Simulation summary

crystal  symmetry  method  result
orthorhombic Ca3Zn2In9  Immm, No. 71  r²SCAN  volume of the conventional unit cell (28 atoms) 698.3 Å³
orthorhombic NbNiTe2  Pmna, No. 53  r²SCAN+rVV10  unit cell volume 364.2 Å³; number of atoms in the cell 16
BaSrHf2O6  P4/mmm  GGA-PBE  unit-cell volume (10 atoms) 144.6 Å³
tetragonal Ti4MnIn2Al  P4/mmm, No. 123  r²SCAN  unit cell volume 140.5 Å³; number of atoms in the cell 8
hexagonal Zr2Ga  P63/mmc, No. 194  MACE-MPA-0 (machine-learned potential)  cell volume 120.0 Å³; number of atoms in the cell 6
monoclinic Y3FeGe3  C2/m, No. 12  r²SCAN  volume of the unit cell 590.8 Å³; number of formula units Z 4
tetragonal Rh3NiAl4  P4/mmm, No. 123  LAK  conventional cell volume 105.8 Å³; number of atoms in the cell 8
tetragonal ZrTi2MoGe2  P4mm, No. 99  PET-OMat-S (machine-learned potential)  unit-cell volume 100.9 Å³; number of atoms in the cell 6; volume per atom 16.82 Å³